## KNaOsO4 (I-4)
r2SCAN+SOC results
spin splitting of the valence band: 48 meV
conduction band spin-splitting energy: 27 meV
spin-splitting coefficient α for conduction electrons: 0.19 eV Å

## C8H17NO8 (P-1, No. 2)
r2SCAN+SOC results
spin splitting of the valence band: 0.00 meV
linear spin-splitting coefficient for holes: 0.00 eV Å
conduction band spin-splitting energy: 0.00 meV
spin-splitting coefficient α for conduction electrons: 0.00 eV Å

## Lu4Zr3O12 (P1, No. 1)
r2SCAN+SOC results
spin splitting of the valence band: 34 meV
conduction band spin-splitting energy: 4 meV

## RbLuSe2 (P63/mmc)
r2SCAN+SOC results
spin splitting of the valence band: 0.00 meV
linear spin-splitting coefficient for holes: 0.00 eV Å
conduction band spin-splitting energy: 0.00 meV
spin-splitting coefficient α for conduction electrons: 0.00 eV Å